Calculated properties

Sr2MgS2I2 [I4/mmm] was studied in HSE06, where its stiffness matrix element C44 equals 11.41 GPa, its Poisson's ratio (Hill) equals 0.284, its isotropic aggregate V_P equals 3.815 km s⁻¹, its speed of sound (shear waves, polycrystal) equals 2.096 km s⁻¹ and its θ_D^el equals 225.0 K.
tetragonal Zr2FePtSb2 [No. 122] was studied in HSE06 + spin-orbit coupling, where its intrinsic σ/τ along the a axis at 900 K equals 0.0017 ×10¹⁸ per Ω m s and its undoped conductivity σ along lattice vector c divided by scattering time τ at 900 K equals 0.00068 ×10¹⁸ per Ω m s.
Within r2SCAN with HSE06 band edges, Al(Mg) in orthorhombic Cs4Mg3H10 [No. 64] (Wyckoff position 4a at (0, 0, 0), chemical potentials set by the host's decomposition phases) (remark: further charges may be stable) is found to have a defect formation energy of the +1 charge state for E_F at the valence band edge of -2.33 eV and a defect formation energy of the -1 charge state for E_F at the valence band edge of 5.93 eV.
Within r2SCAN, CaMgAu6 [P4/mmm] is found to have a calcium electric field gradient (V_zz) of 0.15 ×10²¹ V/m², a η_Q(Ca) of 0.00, a magnitude of C_Q(Ca) of 0.152 MHz, a highest Ca NQR frequency of 0.033 MHz, a magnesium electric field gradient (V_zz) of -0.23 ×10²¹ V/m² and a η_Q(Mg) of 0.00.
Within r2SCAN+U, K2Cu3Zn(PO4)3F [P21/m] is found to have a n(P 3p) per atom summed over filled states of 1.1, a centroid of the occupied P 3p PDOS (E_VBM = 0) of -5.05 eV, a n(O 2p) per atom summed over filled states of 5.1, a centroid of the occupied O 2p PDOS (E_VBM = 0) of -2.87 eV, a n(F 2p) per atom summed over filled states of 5.7 and a centroid of the occupied F 2p PDOS (E_VBM = 0) of -3.69 eV.
tetragonal La2Pt6AlB [No. 107] was studied in r2SCAN, where its real part of the dielectric function at 633 nm equals -4.7 and its imaginary part of the dielectric function at 633 nm equals 22.
Within r2SCAN, tetragonal WPt5 [No. 123] is found to have a cell volume per atom of 15 A^3/atom.
Within HSE06, monoclinic gallium sesquisulfide [No. 9] is found to have a theoretical minimum vertical gap between the valence and conduction bands of 2.93 eV, a ρ of 3.51 g/cm^3 and an E_hull (compound itself excluded from the hull) of -27 meV/atom. Experimentally, Ga2S3 (Cc) has a band gap of 3.2 eV and a density of 3.7 g/cm³ (monoclinic, 298 K).